* CsMgMoCl6 (P312): r²SCAN+U+rVV10 Curie Weiss temperature -1.5 K
* Hf6CoZn2 (P-62m), Hf-site Nb (Nb_Hf) (13-fold site), Nb doping level: 16.7%: PBEsol density of states within about 0.4 eV of the Fermi level 1.061 states/eV per atom
* C17H19NO2 (P-1): r²SCAN+rVV10 nearest neighbours (C–H) 1.08 Å, nearest neighbours (C–N) 1.28 Å, nearest neighbours (C–O) 1.35 Å, nearest neighbours (C–C) 1.38 Å
* LiScTe2 (P3m1): PET-OMat-S (machine-learned potential) lowest optical phonon at the zone centre (negative if imaginary) 75.31 cm⁻¹
* ZrNbW (Imma): r2SCAN mean interband ε2 from 800 to 2500 nm 46
* SnS(100) (Pnma) with a SrMg(110) (Pm-3m) overlayer: r²SCAN+rVV10 with HSE06 band edges (remark: this method failed a lab check: a barrier's change between two metals on one substrate) electron barrier 0.308 eV, hole barrier 0.921 eV
* Ag4Zn5Ga2 (P2/m): r2SCAN resistivity times mean free path along worst axis 14.8 ×10⁻¹⁶ Ω m²
* LaTiNiAs2 (I-4m2): optB86b-vdW density of states within about 0.2 eV of the Fermi level 0.992 states/eV per atom
* MnNb12O11 (I4/mmm): r2SCAN density 7.19 g/cm³, energy above competing phases 242 meV/atom, cohesive energy 6.45 eV/atom, states at Fermi level 0.36 per eV per atom
* AgVF6 (P42/mcm): r2SCAN mean Bader charge (Ag) 0.95 e, mean Bader charge (V) 2.61 e, mean Bader charge (F) -0.59 e
* K2NpCl6 (C2/m): r²SCAN+rVV10 shifted to the HSE06 gap refractive index at long wavelengths 1.70, electronic permittivity 2.88, refractive index at 589 nm 1.72, birefringence at long wavelengths 0.009, birefringence at 589 nm 0.009, Abbe number 37
* Na2LiInSb2 (Ibam): r²SCAN+rVV10 electron effective mass 0.40 m_e
* ScCu4Zn (F-43m): PBEsol lattice constant a 6.835 Å, density 7.584 g/cm³, mean distance to the nearest neighbour 2.549 Å
* YCuSe2 (P2/m), Mg on Y's site, site 1a at 0 0 0: r²SCAN with HSE06 band edges transition level above valence band (0/-1) 0.03 eV, transition level below conduction band (0/-1) 1.58 eV
* LaNiRhGa2 (P4/nmm): r2SCAN volume 18 Å³/atom
* ordered CuGa0.5Al0.5Te2 (I-4), Ga-on-Cu antisite defect (Ga_Cu), at (0, 0, 0), Wyckoff 2a: r²SCAN+rVV10 with HSE06 band edges (remark: further charges may be stable) transition level above valence band (+2/0) 0.70 eV, transition level below conduction band (+2/0) 0.89 eV